r2SCAN+rVV10 run on FeNb4Te4 in Pbam finished: field gradient Vzz (Fe) = 4.37 ×10²¹ V/m², field gradient's asymmetry (Fe) = 0.10
r2SCAN+U run on LiBa4Pu3O12 in C2/m finished: field gradient Vzz (Li) = 0.00 ×10²¹ V/m²
r2SCAN run on Zr2NbPt in P4/mmm finished: field gradient Vzz (Zr) = 2.80 ×10²¹ V/m², field gradient's asymmetry (Zr) = 0.90, quadrupole coupling size (Zr) = 11.9 MHz, highest NQR line (Zr) = 3.21 MHz, field gradient Vzz (Nb) = -5.94 ×10²¹ V/m², field gradient's asymmetry (Nb) = 0.00
r2SCAN run on CaBiVO5 in P21/c finished: field gradient Vzz (Ca) = -2.26 ×10²¹ V/m², field gradient's asymmetry (Ca) = 0.44, quadrupole coupling size (Ca) = 2.23 MHz, highest NQR line (Ca) = 0.467 MHz, field gradient Vzz (Bi) = -67.0 ×10²¹ V/m², field gradient's asymmetry (Bi) = 0.37
r2SCAN run on Pa3B2C4 in Immm finished: field gradient Vzz (B) = 1.31 ×10²¹ V/m², field gradient's asymmetry (B) = 0.23, quadrupole coupling size (B) = 1.29 MHz, highest NQR line (B) = 0.648 MHz, field gradient Vzz (C) = -1.03 ×10²¹ V/m², field gradient's asymmetry (C) = 0.43
r2SCAN run on RhPdZn2 in P4/mmm finished: field gradient Vzz (Rh) = -1.64 ×10²¹ V/m², field gradient's asymmetry (Rh) = 0.00, field gradient Vzz (Pd) = 2.50 ×10²¹ V/m², field gradient's asymmetry (Pd) = 0.00, quadrupole coupling size (Pd) = 39.9 MHz, highest NQR line (Pd) = 12.0 MHz
r2SCAN+rVV10 run on Rb2BaPaSe4 in P2/m finished: field gradient Vzz (Ba) = 7.71 ×10²¹ V/m², field gradient's asymmetry (Ba) = 0.92, quadrupole coupling size (Ba) = 44.0 MHz, highest NQR line (Ba) = 24.9 MHz
r2SCAN run on BaAu4Zn6 in P-6m2 finished: field gradient Vzz (Ba) = -4.33 ×10²¹ V/m², field gradient's asymmetry (Ba) = 0.00, quadrupole coupling size (Ba) = 24.7 MHz, highest NQR line (Ba) = 12.4 MHz
r2SCAN+rVV10 run on C12H18Cd3N12O2S4 in P-1 finished: field gradient Vzz (O) = 9.95 ×10²¹ V/m², field gradient's asymmetry (O) = 0.20, quadrupole coupling size (O) = 6.16 MHz, highest NQR line (O) = 1.83 MHz
r2SCAN run on EuCdB5O10 in P21/c finished: field gradient Vzz (Cd) = 6.95 ×10²¹ V/m², field gradient's asymmetry (Cd) = 0.71
r2SCAN run on NbPt9Al2 in P4/mmm finished: field gradient Vzz (Nb) = 1.28 ×10²¹ V/m², field gradient's asymmetry (Nb) = 0.00, quadrupole coupling size (Nb) = 9.94 MHz, highest NQR line (Nb) = 1.66 MHz, field gradient Vzz (Al) = 0.11 ×10²¹ V/m², field gradient's asymmetry (Al) = 0.00
r2SCAN+rVV10 run on CaAu2SiTe4 in I222 finished: field gradient Vzz (Te) = 39.4 ×10²¹ V/m², field gradient's asymmetry (Te) = 1